{"compound": "Cd2Pb2SnTe5", "space_group": "R3m", "method": "PBEsol", "unit cell volume (hexagonal axes, Z = 3) [Å³]": 907.0, "volume per atom [Å³]": 30.23}